First-principles data

r²SCAN+rVV10 predicts that SbTe (P3̄m1) has a unit cell volume of 388.8 Å³, a number of formula units Z of 6 and a volume per atom of 32.40 Å³. DFT (LDA) predicts that In2Ga2Se3Te (R3m) has a volume of the conventional unit cell (hexagonal axes) of 654.3 Å³ and a number of atoms in the cell of 24. DFT (r2SCAN) gives TbVO3 (Pnma) a cell volume V (20 atoms) of 225.4 Å³. DFT (LDA) gives BNT (NaBiTi₂O₆) (P4mm) a unit-cell volume (10 atoms) of 116.9 Å³. DFT (r2SCAN) gives Ag4Cu (Fmmm) a cell volume V of 322.7 Å³ and a number of atoms in the cell of 20. DFT (LDA) gives wurtzite aluminium nitride a cell volume V of 41.01 Å³ and a number of atoms in the cell of 4. DFT (PBE) predicts that ILiMg₂O₆ (R3) has a unit cell volume (hexagonal axes) of 337.5 Å³, a number of atoms in the cell of 30 and a volume per atom of 11.25 Å³. DFT (r2SCAN) predicts that LaN₃PaTi (Imm2) has a volume of the unit cell (12 atoms) of 175.7 Å³. SevenNet-0 (machine-learned potential) predicts that HfNbTi2O8 (Cmm2) has a conventional cell volume (24 atoms) of 279.2 Å³. DFT (r2SCAN) gives Al₃Ca₂InPt₄ (P4̄m2) a unit cell volume of 195.7 Å³ and a number of atoms in the cell of 10. PET-OMat-S (machine-learned potential) predicts that YbMn2Ge2 (I4/mmm) (remark: not the ground state) has a conventional cell volume (10 atoms) of 163.5 Å³. DFT (r2SCAN) gives Sb2Te3 (Pbcn) a unit cell volume (20 atoms) of 716.2 Å³. DFT (r2SCAN) predicts that MnAu6Zn (P6/mmm) has a unit-cell volume (16 atoms) of 285.4 Å³. r²SCAN+SOC predicts that GePt₂SiTa₂ (Pm) has a unit-cell volume of 94.57 Å³, a number of formula units Z of 1 and a volume per atom of 15.76 Å³. DFT (PBE) predicts that LiO₆TaW (Ima2) has a cell volume of 573.5 Å³ and a number of formula units Z of 4. PBE+D3(BJ) predicts that Mo4Se3S5 (Cm) has a unit cell volume of 437.1 Å³, a number of atoms in the cell of 24 and a volume per atom of 18.21 Å³.